When Ra3MnSn2O9 (P-3m1) is calculated with r2SCAN+U shifted to the HSE06 gap, the calculated onset above band gap is 0.40 eV, the onset of direct absorption at 10 per μm is 2.50 eV, the direct absorption at 589 nm is 0.42 per μm and the efficiency of an ideal solar cell 0.5 μm thick by direct absorption is 16.0 %.
When Rb2Y4Cu4S9 (No. 12) is calculated with r²SCAN, the mean Bader basin volume (Rb) is 25.1 Å³, the mean Bader basin volume (Y) is 14.3 Å³, the mean Bader basin volume (Cu) is 13.8 Å³ and the mean Bader basin volume (S) is 27.8 Å³.
We ran r²SCAN on YBS3 (P21/c) and found that its vibrational free energy (50 K) is 57 meV/atom, its vibrational free energy (100 K) is 55 meV/atom, its vibrational free energy (200 K) is 42 meV/atom, its vibrational free energy (298 K) is 21 meV/atom, its vibrational free energy (600 K) is -83 meV/atom and its vibrational free energy (1000 K) is -275 meV/atom.
When the Sn-W pair (SnGa–WIn) in InGaZnO4 (IGZO) (No. 10) (atomically ordered alloy) is calculated with PBE0 (remark: Sn_Ga–W_In(+3) can rearrange into a lower defect; Sn_Ga–W_In(+2) can rearrange into a lower defect), the transition level above valence band (+3/+2) is 2.70 eV.
We ran r²SCAN on Pd3AuTe8 (C2/m) and found that its lattice constant a is 10.46 Å, its lattice constant b is 8.185 Å and its lattice constant c is 8.878 Å.
We ran r²SCAN on Ba2HgB2S6 (No. 12) and found that its hole mass (along b) is 0.26 m_e, its hole mass (normal to the ab plane) is 1.7 m_e and its hole mass (along a) is 11 m_e.
When electrons in LaH3 (Fm-3m) is calculated with HSE06 with spin–orbit coupling, the Seebeck coefficient at 600 K (doping 1e+18 per cm³) is -13 μV/K, the Seebeck coefficient at 600 K (doping 1e+19 per cm³) is -240 μV/K, the Seebeck coefficient at 600 K (doping 1e+20 per cm³) is -286 μV/K and the Seebeck coefficient at 600 K (doping 1e+21 per cm³) is -144 μV/K.
We ran r2SCAN+rVV10 with HSE06 band edges on SnSe(100) (Pnma) on InGaAs2(100) [zincblende (110)] and found that its valence offset (film less substrate) is -0.203 eV and its conduction offset (film less substrate) is 0.221 eV.
We ran r²SCAN on Zr3CP (No. 63) and found that its nearest neighbours (Zr–C) is 2.29 Å and its nearest neighbours (Zr–P) is 2.65 Å.
We ran r²SCAN on the Na-H pair (Na_Zn–H_i) in zinc-blende ZnS and found that its transition level above valence band (0/-2) is 2.27 eV.
We ran LDA on As2S2Se (No. 166) (in the Sb2S2Se lattice) and found that its lowest optical phonon at the zone centre (negative if imaginary) is -116.3 cm⁻¹.
When BaMg4Si3 (No. 123) is calculated with r²SCAN, the vibrational free energy (50 K) is 39 meV/atom, the vibrational free energy (100 K) is 37 meV/atom, the vibrational free energy (200 K) is 23 meV/atom, the vibrational free energy (298 K) is -2 meV/atom, the vibrational free energy (600 K) is -117 meV/atom and the vibrational free energy (1000 K) is -330 meV/atom.
We ran PBEsol on GaAl7P8 (P3m1) and found that its lowest optical phonon at the zone centre (negative if imaginary) is 44.10 cm⁻¹, its mean electronic relative permittivity is 8.649, its mean lattice thermal conductivity at 300 K is 45.10 W/(m K), its lattice thermal conductivity across the c axis at 300 K is 53.05 W/(m K), its lattice thermal conductivity along the c axis at 300 K is 29.20 W/(m K) and its mean lattice thermal conductivity at 300 K with a single isotope of each element is 45.51 W/(m K).
We ran r²SCAN on Sc2Mo4In3C3 (No. 15) and found that its states at the Fermi level is 0.51 per eV per atom.
When TiNb4 (No. 166) is calculated with r²SCAN, the resistivity times mean free path, ρλ (along c) is 7.895 10⁻¹⁶ Ω m².
When N substituting for Se (NSe) in AgCu2PSe4 (No. 121) (Δμ at the growth limit of lowest defect ΔHf) is calculated with r2SCAN with HSE06 band edges, the formation energy with Fermi level at valence band top (charge 0) is 2.54 eV and the formation energy with Fermi level at valence band top (charge -1) is 2.58 eV.